Simulation summary

* triclinic Ca(HSeO₃)₂·H₂O [P1̄, no. 2], conduction-band electrons: HSE06 + spin-orbit coupling Seebeck coefficient at 900 K and a carrier concentration of 1e+18 cm⁻³ -706 μV K⁻¹, Seebeck coefficient at 900 K and a carrier concentration of 1e+19 cm⁻³ -508 μV K⁻¹, Seebeck coefficient at 900 K and a carrier concentration of 1e+20 cm⁻³ -310 μV K⁻¹, Seebeck coefficient at 900 K and a carrier concentration of 1e+21 cm⁻³ -117 μV K⁻¹
* Be3N2 [Ia-3], holes: r2SCAN + spin-orbit coupling Seebeck coefficient at 900 K and a carrier concentration of 1e+18 cm⁻³ 781 μV K⁻¹, Seebeck coefficient at 900 K and a carrier concentration of 1e+19 cm⁻³ 583 μV K⁻¹, Seebeck coefficient at 900 K and a carrier concentration of 1e+20 cm⁻³ 385 μV K⁻¹, Seebeck coefficient at 900 K and a carrier concentration of 1e+21 cm⁻³ 192 μV K⁻¹
* BiZrO4 [P-1], electrons: r2SCAN + spin-orbit coupling Seebeck coefficient at 900 K and a carrier concentration of 1e+18 cm⁻³ -651 μV K⁻¹, Seebeck coefficient at 900 K and a carrier concentration of 1e+19 cm⁻³ -454 μV K⁻¹, Seebeck coefficient at 900 K and a carrier concentration of 1e+20 cm⁻³ -259 μV K⁻¹, Seebeck coefficient at 900 K and a carrier concentration of 1e+21 cm⁻³ -84 μV K⁻¹
* monoclinic BiTe₂ [C2/m, no. 12], conduction-band electrons: r2SCAN + spin-orbit coupling (remark: The undoped crystal's own electrons and holes change the coefficient by 10 μV/K or more up to 10¹⁸ per cm³ at 300 K, up to 10¹⁹ at 600 K and up to 10²⁰ at 900 K, and the second set's often at heavier doping and lower temperature too. Those values, of which some even have their sign reversed, hang on the gap, and on giving electrons and holes the same relaxation time. r2SCAN usually makes a gap too narrow. HSE06 gives these bands a gap of 0.15 eV) Seebeck coefficient at 900 K and a carrier concentration of 1e+18 cm⁻³ 9 μV K⁻¹, Seebeck coefficient at 900 K and a carrier concentration of 1e+19 cm⁻³ -17 μV K⁻¹, Seebeck coefficient at 900 K and a carrier concentration of 1e+20 cm⁻³ -138 μV K⁻¹, Seebeck coefficient at 900 K and a carrier concentration of 1e+21 cm⁻³ -72 μV K⁻¹
* Ag2InGaSe4 [I-4], electrons: HSE06 + spin-orbit coupling Seebeck coefficient at 900 K and a carrier concentration of 1e+18 cm⁻³ -366 μV K⁻¹, Seebeck coefficient at 900 K and a carrier concentration of 1e+19 cm⁻³ -183 μV K⁻¹, Seebeck coefficient at 900 K and a carrier concentration of 1e+20 cm⁻³ -64 μV K⁻¹
* orthorhombic Bi₂MgSr₂ [Cmc2₁, no. 36], p-type carriers: HSE06 + spin-orbit coupling Seebeck coefficient at 900 K and a carrier concentration of 1e+18 cm⁻³ 19 μV K⁻¹, Seebeck coefficient at 900 K and a carrier concentration of 1e+19 cm⁻³ 336 μV K⁻¹, Seebeck coefficient at 900 K and a carrier concentration of 1e+20 cm⁻³ 183 μV K⁻¹, Seebeck coefficient at 900 K and a carrier concentration of 1e+21 cm⁻³ 53 μV K⁻¹
* SrCa5O6 [C2/m], holes: HSE06 + spin-orbit coupling Seebeck coefficient at 900 K and a carrier concentration of 1e+18 cm⁻³ 816 μV K⁻¹, Seebeck coefficient at 900 K and a carrier concentration of 1e+19 cm⁻³ 617 μV K⁻¹, Seebeck coefficient at 900 K and a carrier concentration of 1e+20 cm⁻³ 420 μV K⁻¹, Seebeck coefficient at 900 K and a carrier concentration of 1e+21 cm⁻³ 230 μV K⁻¹
* tetragonal Bi₂TmO₄Cl [P4/mmm, no. 123], p-type carriers: HSE06 Seebeck coefficient at 900 K and a carrier concentration of 1e+18 cm⁻³ 730 μV K⁻¹, Seebeck coefficient at 900 K and a carrier concentration of 1e+19 cm⁻³ 532 μV K⁻¹, Seebeck coefficient at 900 K and a carrier concentration of 1e+20 cm⁻³ 337 μV K⁻¹, Seebeck coefficient at 900 K and a carrier concentration of 1e+21 cm⁻³ 163 μV K⁻¹
* orthorhombic BiAsS₃ [Pnma, no. 62], conduction-band electrons: HSE06 + spin-orbit coupling Seebeck coefficient at 900 K and a carrier concentration of 1e+18 cm⁻³ -613 μV K⁻¹, Seebeck coefficient at 900 K and a carrier concentration of 1e+19 cm⁻³ -419 μV K⁻¹, Seebeck coefficient at 900 K and a carrier concentration of 1e+20 cm⁻³ -228 μV K⁻¹, Seebeck coefficient at 900 K and a carrier concentration of 1e+21 cm⁻³ -80 μV K⁻¹
* half-Heusler SnPtTi, p-type carriers: r2SCAN + spin-orbit coupling (remark: The undoped crystal's own electrons and holes change the coefficient by 10 μV/K or more up to 10¹⁸ per cm³ at 600 K and up to 10¹⁹ at 900 K, and the second set's often at heavier doping and lower temperature too. Those values hang on the gap, and on giving electrons and holes the same relaxation time) Seebeck coefficient at 900 K and a carrier concentration of 1e+18 cm⁻³ 139 μV K⁻¹, Seebeck coefficient at 900 K and a carrier concentration of 1e+19 cm⁻³ 479 μV K⁻¹, Seebeck coefficient at 900 K and a carrier concentration of 1e+20 cm⁻³ 364 μV K⁻¹, Seebeck coefficient at 900 K and a carrier concentration of 1e+21 cm⁻³ 183 μV K⁻¹
* rhombohedral magnesium sulfide (MgS) [R3m, no. 160], conduction-band electrons: r2SCAN + spin-orbit coupling Seebeck coefficient at 900 K and a carrier concentration of 1e+18 cm⁻³ -483 μV K⁻¹, Seebeck coefficient at 900 K and a carrier concentration of 1e+19 cm⁻³ -289 μV K⁻¹, Seebeck coefficient at 900 K and a carrier concentration of 1e+20 cm⁻³ -135 μV K⁻¹
* MgGeAs2 [I-42d], holes: r2SCAN + spin-orbit coupling Seebeck coefficient at 900 K and a carrier concentration of 1e+18 cm⁻³ 648 μV K⁻¹, Seebeck coefficient at 900 K and a carrier concentration of 1e+19 cm⁻³ 453 μV K⁻¹, Seebeck coefficient at 900 K and a carrier concentration of 1e+20 cm⁻³ 271 μV K⁻¹, Seebeck coefficient at 900 K and a carrier concentration of 1e+21 cm⁻³ 126 μV K⁻¹
* monoclinic BaLiB₃S₆ [Cc, no. 9], p-type carriers: r2SCAN + spin-orbit coupling Seebeck coefficient at 900 K and a carrier concentration of 1e+18 cm⁻³ 757 μV K⁻¹, Seebeck coefficient at 900 K and a carrier concentration of 1e+19 cm⁻³ 558 μV K⁻¹, Seebeck coefficient at 900 K and a carrier concentration of 1e+20 cm⁻³ 360 μV K⁻¹, Seebeck coefficient at 900 K and a carrier concentration of 1e+21 cm⁻³ 160 μV K⁻¹
* tetragonal barium yttrium tantalate (Ba₂YTaO₆) [I4/m, no. 87], conduction-band electrons: r2SCAN + spin-orbit coupling Seebeck coefficient at 900 K and a carrier concentration of 1e+18 cm⁻³ -745 μV K⁻¹, Seebeck coefficient at 900 K and a carrier concentration of 1e+19 cm⁻³ -547 μV K⁻¹, Seebeck coefficient at 900 K and a carrier concentration of 1e+20 cm⁻³ -351 μV K⁻¹, Seebeck coefficient at 900 K and a carrier concentration of 1e+21 cm⁻³ -166 μV K⁻¹
* trigonal GaInAg₂O₄ [P3̄m1, no. 164], p-type carriers: HSE06 + spin-orbit coupling Seebeck coefficient at 900 K and a carrier concentration of 1e+18 cm⁻³ 848 μV K⁻¹, Seebeck coefficient at 900 K and a carrier concentration of 1e+19 cm⁻³ 650 μV K⁻¹, Seebeck coefficient at 900 K and a carrier concentration of 1e+20 cm⁻³ 451 μV K⁻¹, Seebeck coefficient at 900 K and a carrier concentration of 1e+21 cm⁻³ 251 μV K⁻¹
* tetragonal Sn₃Ba₄O₁₀ [I4/mmm, no. 139], conduction-band electrons: r2SCAN + spin-orbit coupling Seebeck coefficient at 900 K and a carrier concentration of 1e+18 cm⁻³ -509 μV K⁻¹, Seebeck coefficient at 900 K and a carrier concentration of 1e+19 cm⁻³ -312 μV K⁻¹, Seebeck coefficient at 900 K and a carrier concentration of 1e+20 cm⁻³ -129 μV K⁻¹
* monoclinic YSbSe₃ [P2₁/m, no. 11], conduction-band electrons: r2SCAN + spin-orbit coupling (remark: The undoped crystal's own electrons and holes change the coefficient by 10 μV/K or more up to 10¹⁸ per cm³ at 900 K, and the second set's often at heavier doping and lower temperature too. Those values hang on the gap, and on giving electrons and holes the same relaxation time. r2SCAN usually makes a gap too narrow. HSE06 gives these bands a gap of 1.27 eV) Seebeck coefficient at 900 K and a carrier concentration of 1e+18 cm⁻³ -565 μV K⁻¹, Seebeck coefficient at 900 K and a carrier concentration of 1e+19 cm⁻³ -406 μV K⁻¹, Seebeck coefficient at 900 K and a carrier concentration of 1e+20 cm⁻³ -211 μV K⁻¹, Seebeck coefficient at 900 K and a carrier concentration of 1e+21 cm⁻³ -63 μV K⁻¹
* Rb2LaNb2O7Cl [P4/mmm], electrons: HSE06 + spin-orbit coupling Seebeck coefficient at 900 K and a carrier concentration of 1e+18 cm⁻³ -598 μV K⁻¹, Seebeck coefficient at 900 K and a carrier concentration of 1e+19 cm⁻³ -400 μV K⁻¹, Seebeck coefficient at 900 K and a carrier concentration of 1e+20 cm⁻³ -206 μV K⁻¹, Seebeck coefficient at 900 K and a carrier concentration of 1e+21 cm⁻³ -45 μV K⁻¹
* Rb2Si2O5 [C2/c], holes: HSE06 + spin-orbit coupling (remark: The holes are so heavy that they may hop rather than move in bands, which the calculation assumes) Seebeck coefficient at 900 K and a carrier concentration of 1e+18 cm⁻³ 805 μV K⁻¹, Seebeck coefficient at 900 K and a carrier concentration of 1e+19 cm⁻³ 607 μV K⁻¹, Seebeck coefficient at 900 K and a carrier concentration of 1e+20 cm⁻³ 409 μV K⁻¹, Seebeck coefficient at 900 K and a carrier concentration of 1e+21 cm⁻³ 212 μV K⁻¹
* monoclinic TiHf₂S₆ [C2/m, no. 12], p-type carriers: HSE06 + spin-orbit coupling Seebeck coefficient at 900 K and a carrier concentration of 1e+18 cm⁻³ 690 μV K⁻¹, Seebeck coefficient at 900 K and a carrier concentration of 1e+19 cm⁻³ 509 μV K⁻¹, Seebeck coefficient at 900 K and a carrier concentration of 1e+20 cm⁻³ 312 μV K⁻¹, Seebeck coefficient at 900 K and a carrier concentration of 1e+21 cm⁻³ 132 μV K⁻¹
* K2S [Fm-3m], holes: HSE06 + spin-orbit coupling (remark: The holes are so heavy that they may hop rather than move in bands, which the calculation assumes) Seebeck coefficient at 900 K and a carrier concentration of 1e+18 cm⁻³ 960 μV K⁻¹, Seebeck coefficient at 900 K and a carrier concentration of 1e+19 cm⁻³ 762 μV K⁻¹, Seebeck coefficient at 900 K and a carrier concentration of 1e+20 cm⁻³ 564 μV K⁻¹, Seebeck coefficient at 900 K and a carrier concentration of 1e+21 cm⁻³ 364 μV K⁻¹
* hexagonal GaMgSm [P6̄2m, no. 189], conduction-band electrons: r2SCAN + spin-orbit coupling (remark: The undoped crystal's own electrons and holes change the coefficient by 10 μV/K or more up to 10²¹ per cm³ at 300 K, up to 10²¹ at 600 K and up to 10²¹ at 900 K, and the second set's often at heavier doping and lower temperature too. Those values hang on the overlap, and on giving electrons and holes the same relaxation time. r2SCAN can close a real gap. In the DFT code and without spin-orbit coupling, HSE06 gives these bands no gap) Seebeck coefficient at 900 K and a carrier concentration of 1e+18 cm⁻³ -35 μV K⁻¹, Seebeck coefficient at 900 K and a carrier concentration of 1e+19 cm⁻³ -36 μV K⁻¹, Seebeck coefficient at 900 K and a carrier concentration of 1e+20 cm⁻³ -43 μV K⁻¹, Seebeck coefficient at 900 K and a carrier concentration of 1e+21 cm⁻³ -71 μV K⁻¹
* NZP-type BaZr₄P₆O₂₄, conduction-band electrons: r2SCAN + spin-orbit coupling (remark: The electrons are so heavy that they may hop rather than move in bands, which the calculation assumes) Seebeck coefficient at 900 K and a carrier concentration of 1e+18 cm⁻³ -797 μV K⁻¹, Seebeck coefficient at 900 K and a carrier concentration of 1e+19 cm⁻³ -598 μV K⁻¹, Seebeck coefficient at 900 K and a carrier concentration of 1e+20 cm⁻³ -400 μV K⁻¹, Seebeck coefficient at 900 K and a carrier concentration of 1e+21 cm⁻³ -203 μV K⁻¹
* triclinic AgRb₂PS₄ [P1̄, no. 2], conduction-band electrons: r2SCAN + spin-orbit coupling Seebeck coefficient at 900 K and a carrier concentration of 1e+18 cm⁻³ -710 μV K⁻¹, Seebeck coefficient at 900 K and a carrier concentration of 1e+19 cm⁻³ -511 μV K⁻¹, Seebeck coefficient at 900 K and a carrier concentration of 1e+20 cm⁻³ -314 μV K⁻¹, Seebeck coefficient at 900 K and a carrier concentration of 1e+21 cm⁻³ -126 μV K⁻¹